Computed values

r²SCAN gives rhombohedral Bi₆CrO₁₂ (bismuth chromium oxide) (R-3) a closest Cr–O contact distance of 1.86 angstrom and a closest Bi–O contact distance of 2.17 angstrom.
r2SCAN+rVV10 predicts that orthorhombic Ba₂MnGaS₅ (barium manganese gallium sulfide) (Cmc2₁) has a closest Ga–S contact distance of 2.22 angstrom, a closest Mn–S contact distance of 2.30 angstrom and a closest Ba–S contact distance of 3.07 angstrom.
r²SCAN gives rhombohedral RaAl₂As₂O₇ (R32) a closest Al–O contact distance of 1.69 angstrom, a closest As–O contact distance of 1.78 angstrom and a closest Ra–O contact distance of 2.91 angstrom.
r²SCAN gives tetragonal PtCu₄Zn₄ intermetallic (I4/mmm) a minimum Cu–Cu interatomic distance of 2.52 angstrom, a minimum Zn–Zn interatomic distance of 2.58 angstrom and a closest Pt–Zn contact distance of 2.65 angstrom.
r²SCAN predicts that cubic MnFe₇ intermetallic (Im-3m) has a minimum Fe–Fe interatomic distance of 2.51 angstrom and a closest Mn–Fe contact distance of 2.51 angstrom.
r²SCAN gives tetragonal Zr₅Ge₄ (zirconium germanide) (P4₁2₁2) a closest Zr–Ge contact distance of 2.66 angstrom and a minimum Ge–Ge interatomic distance of 2.71 angstrom.
r²SCAN gives monoclinic Ag₂In₂SiS₆ (Cc) a closest Si–S contact distance of 2.12 angstrom, a closest In–S contact distance of 2.48 angstrom and a closest Ag–S contact distance of 2.54 angstrom.
r²SCAN predicts that hexagonal TaPt₃ intermetallic (P6₃/mmc) has a minimum Pt–Pt interatomic distance of 2.74 angstrom and a closest Ta–Pt contact distance of 2.78 angstrom.
r²SCAN gives monoclinic La₆Rh₃Au intermetallic (P2₁/m) a closest La–Rh contact distance of 2.79 angstrom and a closest La–Au contact distance of 3.19 angstrom.
r²SCAN gives tetragonal Sc₄SiS₃ (I4/mmm) a closest Sc–Si contact distance of 2.61 angstrom and a closest Sc–S contact distance of 2.64 angstrom.
r2SCAN+U predicts that orthorhombic Na₂NiO₂ (sodium nickel oxide) (Cmc2₁) has a closest Ni–O contact distance of 1.88 angstrom and a closest Na–O contact distance of 2.28 angstrom.
r²SCAN gives rhombohedral Sc₄Ag₃Ga intermetallic (R-3m) a closest Sc–Ag contact distance of 2.92 angstrom and a closest Sc–Ga contact distance of 2.92 angstrom.
r²SCAN predicts that tetragonal BaLa₂MgCo intermetallic (P4/mmm) has a closest La–Co contact distance of 2.70 angstrom, a closest Mg–Co contact distance of 2.74 angstrom and a closest Ba–Mg contact distance of 3.82 angstrom.
r²SCAN gives tetragonal Sr₂NiPt₃Si₄ (strontium nickel platinum silicide) (P-4m2) a closest Ni–Si contact distance of 2.43 angstrom, a closest Pt–Si contact distance of 2.43 angstrom and a closest Sr–Pt contact distance of 3.25 angstrom.
r2SCAN+rVV10 predicts that monoclinic CdBr (cadmium bromide) (C2/m) has a minimum Cd–Cd interatomic distance of 2.64 angstrom and a closest Cd–Br contact distance of 2.79 angstrom.
r²SCAN predicts that hexagonal HfPdGa intermetallic (P-62m) has a closest Pd–Ga contact distance of 2.58 angstrom and a closest Hf–Pd contact distance of 2.80 angstrom.
r²SCAN gives tetragonal Pt₁₅CuZn₄ intermetallic (P4/mmm) a closest Pt–Cu contact distance of 2.73 angstrom, a minimum Pt–Pt interatomic distance of 2.73 angstrom and a closest Pt–Zn contact distance of 2.75 angstrom.
r²SCAN predicts that tetragonal Ca₂MgGa₃Al₄ intermetallic (P-4m2) has a closest Ga–Al contact distance of 2.49 angstrom, a closest Mg–Al contact distance of 2.69 angstrom and a closest Ca–Ga contact distance of 3.26 angstrom.
r²SCAN predicts that orthorhombic LaAu₅Si₂ (lanthanum gold silicide) (Immm) has a closest Au–Si contact distance of 2.40 angstrom and a closest La–Si contact distance of 3.34 angstrom.
r2SCAN+rVV10 predicts that monoclinic La₄GeBiS₂ (P2/m) has a closest La–S contact distance of 3.00 angstrom, a closest La–Ge contact distance of 3.07 angstrom and a closest La–Bi contact distance of 3.18 angstrom.
r2SCAN+rVV10 predicts that orthorhombic HfBi₂ intermetallic (Pnnm) has a closest Hf–Bi contact distance of 3.03 angstrom.
r²SCAN predicts that hexagonal yttrium hydroxide has a closest O–H contact distance of 0.96 angstrom and a closest Y–O contact distance of 2.41 angstrom.
r²SCAN gives rhombohedral Sr₃Rh₇Si₂ (strontium rhodium silicide) (R-3m) a closest Rh–Si contact distance of 2.37 angstrom, a minimum Rh–Rh interatomic distance of 2.74 angstrom, a closest Sr–Rh contact distance of 3.24 angstrom and a closest Sr–Si contact distance of 3.24 angstrom.
r2SCAN+rVV10 predicts that rhombohedral Rb₄Ce₃TbS₈ (rubidium cerium terbium sulfide) (R-3m) has a closest Tb–S contact distance of 2.80 angstrom, a closest Ce–S contact distance of 2.86 angstrom and a closest Rb–S contact distance of 3.32 angstrom.
r²SCAN gives orthorhombic Zr₆Sb₂As (Amm2) a closest Zr–As contact distance of 2.69 angstrom and a closest Zr–Sb contact distance of 2.92 angstrom.
r²SCAN predicts that monoclinic La₃Ni₂Zn₂ intermetallic (C2/m) has a minimum Ni–Ni interatomic distance of 2.51 angstrom, a closest Ni–Zn contact distance of 2.56 angstrom and a closest La–Ni contact distance of 2.80 angstrom.
r²SCAN predicts that Th2Al7 (Pbam) has a minimum Al–Al interatomic distance of 2.64 angstrom and a closest Th–Al contact distance of 3.26 angstrom.
r²SCAN gives tetragonal Pd₈In₂Bi intermetallic (P4/mmm) a closest Pd–Bi contact distance of 2.76 angstrom, a closest Pd–In contact distance of 2.82 angstrom and a minimum Pd–Pd interatomic distance of 2.82 angstrom.
r2SCAN+rVV10 gives monoclinic Rb₂TlPa₃Se₈ (rubidium thallium protactinium selenide) (Cm) a closest Pa–Se contact distance of 2.77 angstrom, a closest Tl–Se contact distance of 2.89 angstrom and a closest Rb–Se contact distance of 3.33 angstrom.
r²SCAN predicts that tetragonal NaMgAlH₆ (sodium magnesium aluminum hydride) (P4₂nm) has a closest Al–H contact distance of 1.74 angstrom, a closest Mg–H contact distance of 1.94 angstrom and a closest Na–H contact distance of 2.08 angstrom.
r²SCAN gives Cs4OsO4 (I4/m) a closest Os–O contact distance of 1.90 angstrom and a closest Cs–O contact distance of 2.83 angstrom.
r2SCAN+rVV10 predicts that TaS2BrCl (P-1) has a minimum S–S interatomic distance of 2.03 angstrom, a closest Ta–S contact distance of 2.47 angstrom, a closest Ta–Cl contact distance of 2.56 angstrom and a closest Ta–Br contact distance of 2.72 angstrom.